AuAl₅S₈ [F4̄3m] was studied in DFT-r2SCAN, where its ν of the strongest IR band equals 364 cm-1, its integrated IR intensity (strongest peak) equals 5939 km/mol, its total IR intensity equals 8515 km/mol and its highest polar longitudinal optical phonon frequency equals 477 cm-1. SrCaMnSe₃ [Cmcm] was studied in r2SCAN+rVV10 and HSE06, where its ν of the strongest IR band equals 186 cm-1, its integrated IR intensity (strongest peak) equals 313 km/mol, its total IR intensity equals 1209 km/mol and its highest polar longitudinal optical phonon frequency equals 269 cm-1. CuBr₂ [C2/m] was studied in r2SCAN+rVV10 and HSE06, where its ν of the strongest IR band equals 225 cm-1, its integrated IR intensity (strongest peak) equals 107 km/mol, its total IR intensity equals 165 km/mol and its highest polar longitudinal optical phonon frequency equals 249 cm-1.